DFT results

Pd8Ga2Sn (C2/m) by DFT-r2SCAN -> Fermi-level density of states 0.36 per eV per atom
CaMg2N2 (P-3m1) by DFT-HSE06 -> high-frequency dielectric constant ε_∞ 4.93, n 2.22, birefringence δ 0.090, sub-bandgap reflectance 0.144, electronic contribution to the polarizability 8.85 Å³ per formula unit
SrSc2ZrO6 (P-3m1) by DFT-PBEsol (remark: doubtful: two programs disagree under PBEsol) -> Grüneisen constant γ at 300 K 1.461
(1 1 0)-oriented Ag2PdIrF8 surface (P-1), F-terminated, with F, F and AgF beneath, from the bulk band edges by DFT-r2SCAN -> CBM depth below vacuum 6.40 eV